r2SCAN run on Co3U2Ge (#194) finished: optical dielectric constant (real part, 633 nm) = 1.2, imaginary part of the dielectric constant at a wavelength of 633 nm = 38
HSE06 run on PuCaTlBr6 (#163) finished: calculated E_gap = 3.30 eV
r2SCAN+rVV10 run on Na2MgSe2 (Ibam) finished: elastic stiffness C44 = 11.9 GPa, elastic stiffness C55 = 10.3 GPa, elastic stiffness C66 = 11.8 GPa
r2SCAN run on AlYSr2O5 (#14) finished: volume = 14.1 Å3/atom
r2SCAN run on Pd3EuBa4O12 (#12) finished: enthalpy of formation = -1.95 eV atom⁻¹
r2SCAN run on Sn2Ti8Te (#12) finished: 3d orbital population per Ti atom (occupied states) = 3.0, occupied Ti 3d band centre relative to EF = -1.36 eV, 5s orbital population per Sn atom (occupied states) = 1.4, occupied Sn 5s band centre relative to EF = -8.23 eV, 5p orbital population per Sn atom (occupied states) = 3.3, occupied Sn 5p band centre relative to EF = -3.06 eV
r2SCAN+rVV10 run on YLaSr2Se4 (#10) finished: optical dielectric constant (real part, 633 nm) = 1.2, imaginary part of the dielectric constant at a wavelength of 633 nm = 2.0
LDA run on Hf2Ir3Ni4 (C2/m) finished: calculated E_gap = 0.00 eV